First-principles data

crystal & space group & theory & result \\
\hline
Sc4NiRu2 & R-3m & r2SCAN meta-GGA & interband ε2 (0.5 eV) 76; interband ε2 (0.75 eV) 65; interband ε2 (1 eV) 50; interband ε2 (1.25 eV) 31; interband ε2 (1.5 eV) 23; interband ε2 (2 eV) 15 \\
Ca5Au2Ga2 & Cmce & r2SCAN meta-GGA & interband ε2 (0.5 eV) 73; interband ε2 (0.75 eV) 35; interband ε2 (1 eV) 23; interband ε2 (1.25 eV) 18; interband ε2 (1.5 eV) 16; interband ε2 (2 eV) 14 \\
La12AgAl3 & P4/mmm & r2SCAN meta-GGA & interband ε2 (3 eV) 8.3; interband ε2 (5 eV) 6.9 \\
Ag$_5$InSn$_2$ & I4/mmm & r2SCAN meta-GGA & interband ε2 (3 eV) 7.2; interband ε2 (5 eV) 4.0 \\
NbPd$_6$Pt$_2$ & C2/m & r2SCAN meta-GGA & interband ε2 (0.5 eV) 95; interband ε2 (0.75 eV) 71; interband ε2 (1 eV) 56; interband ε2 (1.25 eV) 55; interband ε2 (1.5 eV) 40; interband ε2 (2 eV) 31 \\
YSbTe & P4/nmm & r²SCAN+rVV10 & interband ε2 (0.5 eV) 6.9; interband ε2 (0.75 eV) 12; interband ε2 (1 eV) 7.0; interband ε2 (1.25 eV) 15; interband ε2 (1.5 eV) 9.9; interband ε2 (2 eV) 6.0 \\
Sc$_2$HfNi$_4$Ge$_4$ & Immm & r2SCAN meta-GGA & interband ε2 (0.5 eV) 37; interband ε2 (0.75 eV) 25; interband ε2 (1 eV) 29; interband ε2 (1.25 eV) 30; interband ε2 (1.5 eV) 24; interband ε2 (2 eV) 19 \\
CaYSn$_6$ & P4/mmm & r2SCAN meta-GGA & interband ε2 (3 eV) 10; interband ε2 (5 eV) 5.8 \\
La$_7$In$_3$N$_2$ & Cmmm & r2SCAN meta-GGA & interband ε2 (3 eV) 8.8; interband ε2 (5 eV) 7.6 \\
SrZn$_2$Ge$_2$ & I4/mmm & r2SCAN meta-GGA & interband ε2 (3 eV) 14; interband ε2 (5 eV) 6.3 \\
Ca$_2$SnSb$_4$ & P-4m2 & r²SCAN+rVV10 & interband ε2 (0.5 eV) 15; interband ε2 (0.75 eV) 9.2; interband ε2 (1 eV) 12; interband ε2 (1.25 eV) 15; interband ε2 (1.5 eV) 14; interband ε2 (2 eV) 9.8 \\
La$_3$Ni$_2$Ru & P4/mmm & r2SCAN meta-GGA & interband ε2 (0.5 eV) 47; interband ε2 (0.75 eV) 52; interband ε2 (1 eV) 39; interband ε2 (1.25 eV) 32; interband ε2 (1.5 eV) 28; interband ε2 (2 eV) 20 \\
Sc$_4$GeC$_2$As & P-6m2 & r2SCAN meta-GGA & interband ε2 (0.5 eV) 2.2; interband ε2 (0.75 eV) 2.6; interband ε2 (1 eV) 3.9; interband ε2 (1.25 eV) 10; interband ε2 (1.5 eV) 18; interband ε2 (2 eV) 17 \\
TaNiRhIr & Pmmm & r2SCAN meta-GGA & interband ε2 (0.5 eV) 18; interband ε2 (0.75 eV) 27; interband ε2 (1 eV) 30; interband ε2 (1.25 eV) 29; interband ε2 (1.5 eV) 32; interband ε2 (2 eV) 37 \\
ScPtAs & F-43m & r2SCAN meta-GGA & interband ε2 (3 eV) 19; interband ε2 (5 eV) 9.1 \\
CrNi7 & Fm-3m & r2SCAN meta-GGA & interband ε2 (3 eV) 13; interband ε2 (5 eV) 5.5 \\
Ba$_2$NiIr & R3m & r²SCAN+rVV10 & interband ε2 (0.5 eV) 18; interband ε2 (0.75 eV) 18; interband ε2 (1 eV) 18; interband ε2 (1.25 eV) 23; interband ε2 (1.5 eV) 19; interband ε2 (2 eV) 13 \\
Y4PtGe8 & Pmm2 & r2SCAN meta-GGA & interband ε2 (3 eV) 14; interband ε2 (5 eV) 9.5 \\
Ta$_4$BTe$_5$ & C2/m & r2SCAN meta-GGA & interband ε2 (0.5 eV) 21; interband ε2 (0.75 eV) 18; interband ε2 (1 eV) 15; interband ε2 (1.25 eV) 17; interband ε2 (1.5 eV) 16; interband ε2 (2 eV) 13 \\
ZnInAl & P21/m & r2SCAN meta-GGA & interband ε2 (0.5 eV) 72; interband ε2 (0.75 eV) 64; interband ε2 (1 eV) 71; interband ε2 (1.25 eV) 60; interband ε2 (1.5 eV) 59; interband ε2 (2 eV) 34 \\
Ca$_5$Pt$_3$ & I4/mcm & r2SCAN meta-GGA & interband ε2 (3 eV) 6.8; interband ε2 (5 eV) 5.5 \\
Nb4GeC2 & Cmcm & r2SCAN meta-GGA & interband ε2 (0.5 eV) 83; interband ε2 (0.75 eV) 59; interband ε2 (1 eV) 40; interband ε2 (1.25 eV) 30; interband ε2 (1.5 eV) 31; interband ε2 (2 eV) 25 \\
TiAgZn & P4/nmm & r2SCAN meta-GGA & interband ε2 (3 eV) 13; interband ε2 (5 eV) 6.2 \\
KEuS$_2$ & R-3m & r²SCAN+rVV10 & interband ε2 (0.5 eV) 2.0; interband ε2 (0.75 eV) 2.3; interband ε2 (1 eV) 2.0; interband ε2 (1.25 eV) 2.2; interband ε2 (1.5 eV) 2.8; interband ε2 (2 eV) 1.9 \\
La8GeSe7 & Fm-3m & r²SCAN+rVV10 & interband ε2 (3 eV) 3.7; interband ε2 (5 eV) 7.7 \\
MgNi$_4$Al$_3$ & P4/mmm & r2SCAN meta-GGA & interband ε2 (0.5 eV) 75; interband ε2 (0.75 eV) 25; interband ε2 (1 eV) 11; interband ε2 (1.25 eV) 9.2; interband ε2 (1.5 eV) 7.6; interband ε2 (2 eV) 8.2 \\
CaCu$_6$As$_2$ & P4/mmm & r2SCAN meta-GGA & interband ε2 (0.5 eV) 26; interband ε2 (0.75 eV) 29; interband ε2 (1 eV) 24; interband ε2 (1.25 eV) 25; interband ε2 (1.5 eV) 17; interband ε2 (2 eV) 12 \\
Sc$_2$Pd$_8$Te & P4/mmm & r2SCAN meta-GGA & interband ε2 (3 eV) 18; interband ε2 (5 eV) 6.3 \\
Sc$_8$Ni$_2$Rh & C2/m & r2SCAN meta-GGA & interband ε2 (0.5 eV) 53; interband ε2 (0.75 eV) 38; interband ε2 (1 eV) 30; interband ε2 (1.25 eV) 23; interband ε2 (1.5 eV) 22; interband ε2 (2 eV) 16 \\
Sr$_3$LaRh$_8$ & R3m & r2SCAN meta-GGA & interband ε2 (0.5 eV) 55; interband ε2 (0.75 eV) 51; interband ε2 (1 eV) 57; interband ε2 (1.25 eV) 44; interband ε2 (1.5 eV) 38; interband ε2 (2 eV) 18 \\
Rh$_3$Ir$_3$Pt & R-3 & r2SCAN meta-GGA & interband ε2 (3 eV) 16; interband ε2 (5 eV) 4.0 \\
CaPd$_4$Bi & F-43m & r2SCAN meta-GGA & interband ε2 (3 eV) 12; interband ε2 (5 eV) 6.4 \\